Computed values

monoclinic FePtSe₄ (P2₁/c, #14) by PBEsol (remark: doubtful) -> minimum optical phonon frequency ω_min at the Γ point (imaginary modes negative) 69.11 cm^-1